DFT results

Calculations on scandium cobalt boride (ScCo2B2) [I4/mmm, tetragonal] with DFT (r2SCAN) yield a volume of the conventional unit cell of 101.0 Å³, a number of atoms in the cell of 10 and a volume per atom of 10.10 Å³.
With DFT (r2SCAN), we obtain for Ga4HgP4Te [R3m, rhombohedral] a volume of the unit cell (hexagonal axes, Z = 3) of 678.5 Å³ and a volume per atom of 22.62 Å³.
With PET-OMAD-S (machine-learned potential), we obtain for MgPbSSe [P3m1, trigonal] a conventional cell volume of 120.6 Å³, a number of formula units Z of 1 and a volume per atom of 30.16 Å³.
Calculations on CeO2 [I41/amd] with DFT-LDA yield a unit-cell volume (Z = 4) of 207.7 Å³.
With DFT (PBEsol), we obtain for magnesium scandium indium sulfide (MgScInS4) [Imma, orthorhombic] a unit-cell volume (28 atoms) of 600.5 Å³ and a volume per atom of 21.45 Å³.
Calculations on CsTlCoI4 [P21/m] with r2SCAN+U+rVV10 yield a volume of the unit cell of 585.9 Å³ and a number of atoms in the cell of 14.
With r2SCAN+U, we obtain for Ag3CoCl2F6 [P-1] a volume of the unit cell of 189.6 Å³, a number of atoms in the cell of 12 and a volume per atom of 15.80 Å³.
Calculations on F4InO2Sb [P21/c, monoclinic] with r2SCAN+rVV10 yield a volume of the conventional unit cell (16 atoms) of 203.4 Å³.
Calculations on zircon-type LuVO4 [I41/amd] with DFT (r2SCAN) yield a unit cell volume (24 atoms) of 305.9 Å³.
With DFT (r2SCAN), we obtain for SrCd5Se6 [C2/m] a cell volume V of 583.5 Å³ and a number of atoms in the cell of 24.
With MACE-MPA-0 (machine-learned potential), we obtain for intermetallic Ta3NbMn2In2 [I4/mmm, tetragonal] a unit-cell volume (32 atoms) of 543.0 Å³.
Calculations on yttrium zinc germanide (YZn4Ge2) [Cmc21, orthorhombic] with DFT (r2SCAN) yield a unit cell volume of 516.9 Å³, a number of atoms in the cell of 28 and a volume per atom of 18.46 Å³.
With DFT (r2SCAN), we obtain for AsGe2NiSr [I4mm, tetragonal] a cell volume (10 atoms) of 191.8 Å³ and a volume per atom of 19.18 Å³.
With r2SCAN+D3(BJ), we obtain for Sc2GeBr2 [R-3m] a unit-cell volume (hexagonal axes) of 368.2 Å³ and a number of atoms in the cell of 15.
With DFT (r2SCAN), we obtain for nickel osmium phosphide (Ni11OsP4) [P1, triclinic] a cell volume V of 175.2 Å³ and a number of formula units Z of 1.
Calculations on F13KSb4 [I4/m, tetragonal] with r2SCAN+rVV10 yield a cell volume (36 atoms) of 546.1 Å³ and a volume per atom of 15.17 Å³.
With PET-OMat-S (machine-learned potential), we obtain for V6Pt7 [R-3m] a conventional cell volume (hexagonal axes, 39 atoms) of 609.0 Å³.
Calculations on YSc4N5 [I4/m] with DFT (r2SCAN) yield a unit cell volume (Z = 2) of 242.8 Å³.
Calculations on cobalt aluminide [P213, cubic] with DFT-LDA yield a volume of the conventional unit cell of 91.59 Å³ and a number of atoms in the cell of 8.
With DFT (r2SCAN), we obtain for thorium osmium silicide (Th2OsSi3) [Fmmm, orthorhombic] a unit-cell volume (Z = 8) of 995.5 Å³ and a volume per atom of 20.74 Å³.
Calculations on hafnium molybdenum oxide (Hf2MoO7) [P21, monoclinic] with r2SCAN+rVV10 yield a unit-cell volume (Z = 4) of 470.8 Å³.
With DFT (r2SCAN), we obtain for barium lanthanum tantalum oxide (Ba2LaTaO6) [R-3, rhombohedral] a unit-cell volume (hexagonal axes) of 485.9 Å³ and a number of formula units Z of 3.
Calculations on Sr2GeO3 [P63cm] with DFT (r2SCAN) yield a cell volume (12 atoms) of 194.3 Å³ and a volume per atom of 16.19 Å³.
Calculations on indium titanium nitride (InTi3N3) [P4/nmm, tetragonal] with DFT (r2SCAN) yield a unit cell volume of 504.8 Å³ and a number of atoms in the cell of 42.